Compound, Symmetry, Case, Method, Result
CsCuC₂, P4₂/mmc, -, HSE06, calculated Eg^dir 2.963 eV
Pt2Ag5Au5, Pmmm, "+2% uniaxial strain along [010], other dimensions held", r2SCAN, D(E) averaged from about 0.4 eV below to about 0.4 eV above EF 0.344 states/eV per atom; E_strain 3.381 meV atom⁻¹; uniaxial normal stress (compression negative) 3.261 GPa